formula  symmetry  case  method  remark  result
cubic GeSi7  P-43m, #215  N_Ge  r2SCAN with HSE06 band edges  -  number of unpaired electrons in the +1 charge state 0.00; number of unpaired electrons in the 0 charge state 1; number of unpaired electrons in the -1 charge state 0.00
tetragonal VZnAgO4  I-4, #82  Si_V  r2SCAN with HSE06 band edges  further charges may be stable  number of unpaired electrons in the 0 charge state 1; number of unpaired electrons in the -1 charge state 0.00